Computed values

At the r²SCAN+rVV10 shifted to the HSE06 gap level, titanium tetrafluoride (space group P1̄, No. 2) shows a refractive index at long wavelengths of 1.61, an electronic permittivity of 2.59, a refractive index at 589 nm of 1.63, a birefringence at long wavelengths of 0.079, a birefringence at 589 nm of 0.083 and a Abbe number of 48.
At the PBEsol+DMFT level, V2MoFe (space group Fm-3m) shows a largest lasting moment of a d shell in the paramagnet of 0.198 μB, a largest instantaneous moment of a d shell of 1.831 μB and a mass enhancement of the quasiparticles of 1.235.
According to r²SCAN, Ti₄CrC₅ (space group R3̄m, No. 166) has a log moment slope with log volume of 1.64 and a hydrostatic bulk modulus of 262 GPa.
According to r²SCAN, the (011̄1) face of Mg₃Nb₆O₁₁ (space group P3̄m1, No. 164) (Mg-terminated, with Nb beneath, from the bulk band edges) has a surface electron affinity of 1.9 eV.
At the MACE-MPA-0 (machine-learned potential) level, Ca₃Nb₃Ir₆Al₂Zn (space group F222, No. 22) shows a bulk modulus of 105 GPa.
According to GGA-PBEsol, ilmenite-type ZnTiO3 (space group R-3) has a shear modulus (Hill average) of 58.69 GPa, a Young's modulus (Hill average) of 159.7 GPa, an elastic constant C11 of 337.4 GPa, an elastic constant C12 of 174.9 GPa, an elastic constant C13 of 116.3 GPa and an elastic constant C33 of 260.0 GPa.
According to r²SCAN+SOC, Bi2In4S9 (space group P21/m) has a undoped conductivity over relaxation time (best conducting, 900 K) of 0.00038 ×10¹⁸ per Ω m s and a undoped conductivity over relaxation time (second, 900 K) of 7.6e-05 ×10¹⁸ per Ω m s.
At the r²SCAN level, K₂AuBi (space group Cmcm, No. 63) (elements: metals) shows an energy of the cheapest swap of two unlike atoms of 0.96 eV.